{"compound": "Hf5O2N5", "space_group": "Cm, monoclinic", "method": "r2SCAN", "ε2 at 0.5 eV excluding the intraband (Drude) term": 7.0, "ε2 at 0.75 eV excluding the intraband (Drude) term": 4.2, "ε2 at 1 eV excluding the intraband (Drude) term": 2.7, "ε2 at 1.25 eV excluding the intraband (Drude) term": 1.8, "ε2 at 1.5 eV excluding the intraband (Drude) term": 2.4, "ε2 at 2 eV excluding the intraband (Drude) term": 3.2}